Formula  Symmetry  Theory  EST(h⁺) [eV]  Hole polaron level above the VBM [eV]
barium tetraborate (BaB₄O₇)  #31  r2SCAN  0.90  2.34